formula; symmetry; case; method; remark; result
Föppl-structure dilithium peroxide; -; ε_[11-20] = -1%, uniaxial; PET-OMAD-S+D3(BJ) (machine-learned potential); -; "energy relative to the unstrained structure 0.407 meV per atom; tension-positive uniaxial stress -1.698 GPa"
tungstenite (tungsten(IV) sulfide); No. 194; sulfur vacancy; DD-RSH-CAM; -; luminescence band width at room temperature for capture of a hole by the defect with charge -1 0.17 eV
triclinic Na5Ca2Fe3(PO4)6; No. 1; -; r2SCAN+U; -; formation energy per atom -2.56 eV/atom
rhombohedral GaAl3N4; No. 166; under biaxial strain of -1% in the (0001) plane; DFT-r2SCAN; -; "length of lattice vector a 2.858 angstrom; c lattice constant 28.37 angstrom; mass per unit volume 5.131 g/cm³; average distance from each atom to its closest neighbor 2.021 angstrom; d_min(N–first shell) 2.009 angstrom; distance from N to its farthest first-shell neighbor 2.072 angstrom"
rhombohedral NaSr3SbO6; No. 167; -; DFT-r2SCAN; -; average electron effective mass 0.42 m_e
trigonal TiPtSe3Te; No. 156; -; r2SCAN+D3(BJ); -; DOS within ~0.2 eV of EF 0.374 states/eV per atom
Si0.63Al0.37O0.965N0.567 glass; -; -; r2SCAN+rVV10; "a learned potential made the glass; this method failed its lab check; its conductivities tend to be low"; 600 K thermal conductivity by the Allen-Feldman (AF) method 1.53 W/m·K
HfZrO4; Pc; F on O's site next to La on Hf's site, an ordered alloy; DFT-r2SCAN; the host may rearrange around F_O–La_Hf(+2); (+2/+1) defect level above the top of the valence band -0.09 eV